When BaPm2F8 (barium promethium fluoride) in C2/m, No. 12 is calculated with r2SCAN+rVV10 (remark: 4f levels left out), the calculated smallest valence-to-conduction band separation at the same k-point is 7.73 eV.

When vacancy-mediated Sc diffusion on the Ga sublattice in wurtzite GaN (q = -3) is calculated with r²SCAN (remark: this method missed its lab check), the (0 0 1) in-plane migration barrier is 2.25 eV.

When Fe2(C2O4)(HPO4)2·2H2O in P-1 (at 300 K) is calculated with r2SCAN+U+rVV10, the cubic anharmonic force as a percentage of the harmonic force at classical thermal displacements is 15.

When Y6C4Te in Cmcm, No. 63 is calculated with r²SCAN, the mean atoms-in-molecules (AIM) basin volume for Y is 15.7 Å^3, the mean atoms-in-molecules (AIM) basin volume for C is 21.5 Å^3 and the mean atoms-in-molecules (AIM) basin volume for Te is 38.0 Å^3.